r2SCAN+rVV10 with HSE06 band edges run on ScSbSe3 [R3m, No. 160], Se vacancy, site 3a at 0 0 0.82, in the growth that favours it most (remark: further charges may be stable) finished: formation energy E_f of the defect with charge +2 for a Fermi level at the top of the valence band = 1.01 eV, formation energy E_f of the defect with charge +1 for a Fermi level at the top of the valence band = 1.41 eV, formation energy E_f of the defect with charge -2 for a Fermi level at the top of the valence band = 1.24 eV
PBEsol run on Mg3Hg3Se5Te [P3m1, No. 156], on the lattice of Cd3Hg3Se5Te finished: bulk modulus B = 40 GPa
r2SCAN+U run on NiCO3 [R-3c] finished: lattice vibrational free energy at 50 K = 109 meV atom⁻¹, lattice vibrational free energy at 100 K = 108 meV atom⁻¹, lattice vibrational free energy at 200 K = 103 meV atom⁻¹, lattice vibrational free energy at 298 K = 92 meV atom⁻¹, lattice vibrational free energy at 600 K = 28 meV atom⁻¹, lattice vibrational free energy at 1000 K = -105 meV atom⁻¹
r2SCAN+rVV10 run on Tl3IBrF [P21/m] finished: calculated minimum direct band gap with spin-orbit coupling = 2.66 eV